Calculated properties

| formula | space group | method | unit-cell volume (24 atoms) [Å³] |
|---|---|---|---|
| HfTi5Pt6 | Cmmm | DFT (r2SCAN) | 378.5 |